Task: estimate the r²SCAN result for tetragonal Nb₂PdPt₉ (space group P4/mmm).
Answer: plasma frequency 3.49 eV, rms Fermi velocity 3.60 ×10⁵ m/s, resistivity times mean free path 17.0 ×10⁻¹⁶ Ω m², lowest plasma frequency 2.32 eV, highest plasma frequency 3.95 eV and resistivity times mean free path along best axis 13.9 ×10⁻¹⁶ Ω m²

Q: What does r²SCAN give for tetragonal Al₅HfPd₄ (space group P4/mmm)?
A: The plasma frequency is 5.51 eV, the rms Fermi velocity is 7.09 ×10⁵ m/s, the resistivity times mean free path is 12.1 ×10⁻¹⁶ Ω m², the lowest plasma frequency is 4.95 eV, the highest plasma frequency is 5.77 eV and the resistivity times mean free path along best axis is 10.9 ×10⁻¹⁶ Ω m².

Q: What does r2SCAN+U give for LaZnNiFeO6 (space group Cm)?
A: The plasma frequency is 0.64 eV, the rms Fermi velocity is 2.04 ×10⁵ m/s, the resistivity times mean free path is 265 ×10⁻¹⁶ Ω m², the lowest plasma frequency is 0.41 eV, the highest plasma frequency is 0.73 eV and the resistivity times mean free path along best axis is 208 ×10⁻¹⁶ Ω m².

Task: estimate the r²SCAN result for tetragonal As₂CuLa₂O₂Pd (space group P4̄m2).
Answer: plasma frequency 3.53 eV, rms Fermi velocity 4.92 ×10⁵ m/s, resistivity times mean free path 20.4 ×10⁻¹⁶ Ω m², lowest plasma frequency 0.63 eV, highest plasma frequency 4.30 eV and resistivity times mean free path along best axis 13.8 ×10⁻¹⁶ Ω m²

Task: estimate the r²SCAN result for rhombohedral CaGa₁₂Pd₆ (space group R3̄m).
Answer: plasma frequency 2.74 eV, rms Fermi velocity 4.81 ×10⁵ m/s, resistivity times mean free path 34.0 ×10⁻¹⁶ Ω m², lowest plasma frequency 2.68 eV, highest plasma frequency 2.85 eV and resistivity times mean free path along best axis 29.7 ×10⁻¹⁶ Ω m²

Q: What does r²SCAN give for orthorhombic In₃SnTi₁₂ (space group Pmmm)?
A: The plasma frequency is 2.66 eV, the rms Fermi velocity is 2.34 ×10⁵ m/s, the resistivity times mean free path is 17.4 ×10⁻¹⁶ Ω m², the lowest plasma frequency is 2.55 eV, the highest plasma frequency is 2.73 eV and the resistivity times mean free path along best axis is 16.4 ×10⁻¹⁶ Ω m².

Q: What does r²SCAN give for Zr5S8 (space group C2/m)?
A: The plasma frequency is 2.56 eV, the rms Fermi velocity is 3.98 ×10⁵ m/s, the resistivity times mean free path is 30.9 ×10⁻¹⁶ Ω m², the lowest plasma frequency is 1.19 eV, the highest plasma frequency is 3.14 eV and the resistivity times mean free path along best axis is 20.8 ×10⁻¹⁶ Ω m².

Task: estimate the r²SCAN result for monoclinic Au₂Cu₃ (space group C2/m).
Answer: plasma frequency 7.82 eV, rms Fermi velocity 11.0 ×10⁵ m/s, resistivity times mean free path 9.03 ×10⁻¹⁶ Ω m², lowest plasma frequency 7.71 eV, highest plasma frequency 7.98 eV and resistivity times mean free path along best axis 8.64 ×10⁻¹⁶ Ω m²

Q: What does r²SCAN give for tetragonal Al₂SnTi₅ (space group I4/mcm)?
A: The plasma frequency is 1.84 eV, the rms Fermi velocity is 1.73 ×10⁵ m/s, the resistivity times mean free path is 27.8 ×10⁻¹⁶ Ω m², the lowest plasma frequency is 1.80 eV, the highest plasma frequency is 1.91 eV and the resistivity times mean free path along best axis is 25.9 ×10⁻¹⁶ Ω m².

Task: estimate the r²SCAN result for tetragonal Fe₂Hf₃Pd (space group P4/mmm).
Answer: plasma frequency 4.58 eV, rms Fermi velocity 5.21 ×10⁵ m/s, resistivity times mean free path 12.6 ×10⁻¹⁶ Ω m², lowest plasma frequency 4.37 eV, highest plasma frequency 4.68 eV and resistivity times mean free path along best axis 11.8 ×10⁻¹⁶ Ω m²

Task: estimate the r²SCAN result for orthorhombic AsNb₂Zr (space group Cmcm).
Answer: plasma frequency 3.66 eV, rms Fermi velocity 4.74 ×10⁵ m/s, resistivity times mean free path 18.4 ×10⁻¹⁶ Ω m², lowest plasma frequency 3.57 eV, highest plasma frequency 3.71 eV and resistivity times mean free path along best axis 17.8 ×10⁻¹⁶ Ω m²

Task: estimate the r²SCAN result for hexagonal Rh₆Sb₄Sc (space group P6̄m2).
Answer: plasma frequency 2.33 eV, rms Fermi velocity 2.59 ×10⁵ m/s, resistivity times mean free path 26.4 ×10⁻¹⁶ Ω m², lowest plasma frequency 2.19 eV, highest plasma frequency 2.57 eV and resistivity times mean free path along best axis 23.0 ×10⁻¹⁶ Ω m²

Task: estimate the r²SCAN result for VAu5 (space group Cmmm).
Answer: plasma frequency 2.35 eV, rms Fermi velocity 3.15 ×10⁵ m/s, resistivity times mean free path 32.2 ×10⁻¹⁶ Ω m², lowest plasma frequency 2.09 eV, highest plasma frequency 2.66 eV and resistivity times mean free path along best axis 27.2 ×10⁻¹⁶ Ω m²

Q: What does r2SCAN+rVV10 give for orthorhombic Bi₂In₄Mg (space group Cmmm)?
A: The plasma frequency is 7.12 eV, the rms Fermi velocity is 10.9 ×10⁵ m/s, the resistivity times mean free path is 11.2 ×10⁻¹⁶ Ω m², the lowest plasma frequency is 6.72 eV, the highest plasma frequency is 7.47 eV and the resistivity times mean free path along best axis is 10.2 ×10⁻¹⁶ Ω m².

Task: estimate the r²SCAN result for tetragonal Al₂BaGe₂ (space group I4/mmm).
Answer: plasma frequency 2.04 eV, rms Fermi velocity 4.41 ×10⁵ m/s, resistivity times mean free path 59.1 ×10⁻¹⁶ Ω m², lowest plasma frequency 1.87 eV, highest plasma frequency 2.12 eV and resistivity times mean free path along best axis 57.9 ×10⁻¹⁶ Ω m²

Task: estimate the r²SCAN result for tetragonal Cu₂La₂Pd₅ (space group P4/mmm).
Answer: plasma frequency 3.63 eV, rms Fermi velocity 5.38 ×10⁵ m/s, resistivity times mean free path 21.8 ×10⁻¹⁶ Ω m², lowest plasma frequency 3.51 eV, highest plasma frequency 3.86 eV and resistivity times mean free path along best axis 18.4 ×10⁻¹⁶ Ω m²

Q: What does r²SCAN give for monoclinic Mo₂P (dimolybdenum phosphide) (space group P2₁/m)?
A: The plasma frequency is 3.80 eV, the rms Fermi velocity is 4.01 ×10⁵ m/s, the resistivity times mean free path is 14.6 ×10⁻¹⁶ Ω m², the lowest plasma frequency is 2.59 eV, the highest plasma frequency is 4.88 eV and the resistivity times mean free path along best axis is 9.17 ×10⁻¹⁶ Ω m².

Q: What does r²SCAN give for BaNi2Sn2 (space group C2/m)?
A: The plasma frequency is 3.59 eV, the rms Fermi velocity is 5.06 ×10⁵ m/s, the resistivity times mean free path is 20.9 ×10⁻¹⁶ Ω m², the lowest plasma frequency is 3.46 eV, the highest plasma frequency is 3.76 eV and the resistivity times mean free path along best axis is 20.0 ×10⁻¹⁶ Ω m².

Task: estimate the r2SCAN+rVV10 result for La4SnSbO (space group Cmcm).
Answer: plasma frequency 2.23 eV, rms Fermi velocity 3.16 ×10⁵ m/s, resistivity times mean free path 32.8 ×10⁻¹⁶ Ω m², lowest plasma frequency 1.67 eV, highest plasma frequency 2.63 eV and resistivity times mean free path along best axis 24.2 ×10⁻¹⁶ Ω m²

Q: What does r²SCAN give for monoclinic Au₂Ga₈Rh (space group C2/m)?
A: The plasma frequency is 5.70 eV, the rms Fermi velocity is 8.41 ×10⁵ m/s, the resistivity times mean free path is 13.5 ×10⁻¹⁶ Ω m², the lowest plasma frequency is 5.40 eV, the highest plasma frequency is 6.00 eV and the resistivity times mean free path along best axis is 12.5 ×10⁻¹⁶ Ω m².

Q: What does r2SCAN+rVV10 give for hexagonal ordered VSe₁.₅S₀.₅ (space group P6̄m2)?
A: The plasma frequency is 0.49 eV, the rms Fermi velocity is 1.59 ×10⁵ m/s, the resistivity times mean free path is 354 ×10⁻¹⁶ Ω m², the lowest plasma frequency is 0.28 eV, the highest plasma frequency is 0.57 eV and the resistivity times mean free path along best axis is 269 ×10⁻¹⁶ Ω m².

Q: What does r2SCAN+rVV10 give for monoclinic MgRb₂Se₆U₂ (space group C2/m)?
A: The plasma frequency is 0.49 eV, the rms Fermi velocity is 1.17 ×10⁵ m/s, the resistivity times mean free path is 258 ×10⁻¹⁶ Ω m², the lowest plasma frequency is 0.03 eV, the highest plasma frequency is 0.82 eV and the resistivity times mean free path along best axis is 94.3 ×10⁻¹⁶ Ω m².

Task: estimate the r²SCAN result for tetragonal CoNi₃Si₄Y₂ (space group P4̄m2).
Answer: plasma frequency 3.33 eV, rms Fermi velocity 3.79 ×10⁵ m/s, resistivity times mean free path 18.3 ×10⁻¹⁶ Ω m², lowest plasma frequency 2.73 eV, highest plasma frequency 3.60 eV and resistivity times mean free path along best axis 15.9 ×10⁻¹⁶ Ω m²

Task: estimate the r²SCAN result for Sr2Pd3InAs4 (space group P-4m2).
Answer: plasma frequency 3.04 eV, rms Fermi velocity 4.06 ×10⁵ m/s, resistivity times mean free path 24.1 ×10⁻¹⁶ Ω m², lowest plasma frequency 2.23 eV, highest plasma frequency 3.37 eV and resistivity times mean free path along best axis 20.7 ×10⁻¹⁶ Ω m²